AuCd₂AlS₄ (space group I-42m) by AM05 → cell volume 363.3 Å³, number of atoms in the cell 16
Cd₄S₃Te (space group Cm) by HSE06 → cell volume 444.0 Å³, number of atoms in the cell 16
YScPt (space group P-62m) by r2SCAN → cell volume (Z = 3) 203.1 Å³
La2YCuO6 (space group P2/m) by AM05 → cell volume (Z = 1) 140.1 Å³
ScIn₂Te₂S₂ (space group Cm) by r2SCAN → cell volume (Z = 2) 379.0 Å³, volume per atom 27.07 Å³
TaPd₂In (space group P4/mmm) by PBEsol → cell volume 67.85 Å³, number of atoms in the cell 4
CaInGe (space group P6₃/mmc) by GAM → cell volume (6 atoms) 153.8 Å³
HgZn₇S₇Se (space group P3m1) by PBEsol+D3(BJ) → cell volume 315.0 Å³, number of formula units Z 1
cesium hexafluorobismuthate (CsBiF₆) (space group R-3) by PBEsol+D3 → cell volume (hexagonal axes) 422.1 Å³, number of atoms in the cell 24
C₈H₇Cl₄N₂O₂ (space group P2₁/m) by SCAN+rVV10 → cell volume (46 atoms) 519.0 Å³, volume per atom 11.28 Å³
Cu₂NiSn₃S₈ (space group R-3m) by r2SCAN → cell volume (hexagonal axes) 824.0 Å³, number of atoms in the cell 42, volume per atom 19.62 Å³
Sc2Sn3TeO12 (space group Cmm2) by r2SCAN → cell volume 431.3 Å³, number of atoms in the cell 36, volume per atom 11.98 Å³
NaTi₂CP (space group P4mm) by PET-OMAD-S (machine-learned potential) → cell volume (5 atoms) 93.85 Å³
C₁₄H₁₀N₂O₉Re₂ (space group P-1) by r2SCAN+rVV10 → cell volume (74 atoms) 882.8 Å³, volume per atom 11.93 Å³
Sr₂Ag₂PSb (space group Amm2) by HSE12s → cell volume 314.6 Å³, number of atoms in the cell 12, volume per atom 26.22 Å³
Hf2ZnIn (space group P4/mmm) by HSE06 → cell volume (Z = 1) 79.29 Å³, volume per atom 19.82 Å³
Ru₂CoPt₄Cu (space group P4/mmm) by r2SCAN (remark: doubtful) → cell volume 113.1 Å³, number of formula units Z 1
Bi₂SbSe₃ (space group P-3m1) by r2SCAN+D4 → cell volume (12 atoms) 358.2 Å³, volume per atom 29.85 Å³
V₂Pt₅NiSi₈ (space group Pm) by SevenNet-l3i5 (machine-learned potential) → cell volume (16 atoms) 230.7 Å³
Ba₂CaF₆ (space group P-3m1) by PBEsol → cell volume 156.1 Å³, number of formula units Z 1
Ti₃SiO₈ (space group C2/m) by PBEsol → cell volume 234.1 Å³, number of atoms in the cell 24, volume per atom 9.752 Å³
CdI2-type vanadium(II) chloride (space group P-3m1) by LAK → cell volume 67.29 Å³, number of atoms in the cell 3, volume per atom 22.43 Å³
Tl₃AlGa₂S₃Se₃ (space group Cm) by r2SCAN+D3(BJ) → cell volume 616.4 Å³, number of atoms in the cell 24
AgGa3As2Se2 (space group P-4m2) by r2SCAN+rVV10 → cell volume 188.2 Å³, number of formula units Z 1